First-principles data

At the r²SCAN level, Ag6Ga8Sn in R-3 shows an absorption of a small sphere in water (400 to 700 nm) of 8.3 μm²/μm³ and an absorption of a small sphere in water (700 to 1350 nm) of 1.7 μm²/μm³.
At the r²SCAN level, intermetallic V4CoRh4 in I4/mmm shows an absorption of a small sphere in water (400 to 700 nm) of 6.4 μm²/μm³ and an absorption of a small sphere in water (700 to 1350 nm) of 2.6 μm²/μm³.